Q: What does r2SCAN+rVV10 give for KTl₂SeF in P2₁/m?
A: The CBM effective mass is 0.47 mₑ.